Calculated properties

tetragonal Sr4CdInAg8Ga6 (I-42m, tetragonal)
functional: DFT (r2SCAN)
conventional cell volume: 905.3 Å³
number of formula units Z: 2
volume per atom: 22.63 Å³

Zn3BeN2O (P4/mmm)
functional: TM
remark: doubtful: the cell isn't fully relaxed
cell volume V (Z = 1): 71.10 Å³
volume per atom: 10.16 Å³

monoclinic OsGe2 (C2/m, monoclinic)
functional: HSEsol
volume of the unit cell: 182.2 Å³
number of atoms in the cell: 12
volume per atom: 15.18 Å³

orthorhombic Ca3MoO5 (Cmcm, orthorhombic)
functional: r2SCAN+U
volume of the unit cell (Z = 8): 979.9 Å³
volume per atom: 13.61 Å³